When indium sulfide in C2/m, #12 is calculated with TM, the unit cell volume (20 atoms) is 452.3 Å³.
We ran AM05 on rock-salt ThC in Fm-3m and found that its unit cell volume (8 atoms) is 148.3 Å³.
When In3Al4P4As3 in R3m is calculated with PBEsol, the unit cell volume (hexagonal axes) is 988.0 Å³ and the number of atoms in the cell is 42.
We ran Stillinger-Weber (force field) on ordered Cd0.8Zn0.2Se in Imm2, #44 and found that its unit cell volume is 532.6 Å³, its number of atoms in the cell is 20 and its volume per atom is 26.63 Å³.